With r²SCAN, we obtain for ZnIn₂S₄ (zinc indium sulfide) in P2₁/m, #11 a unit-cell volume (14 atoms) of 328.6 Å³.
With r²SCAN, we obtain for B-type scandium oxide a unit-cell volume of 332.1 Å³ and a number of formula units Z of 6.
Calculations on Cd₂TaN₃ in Cmc2₁, #36 with r²SCANh yield a unit-cell volume (Z = 4) of 367.0 Å³.
Calculations on Sc₅Zr₂WN₈ in C2/m, #12 with PBEsol yield a unit-cell volume of 352.6 Å³, a number of formula units Z of 2 and a volume per atom of 11.02 Å³.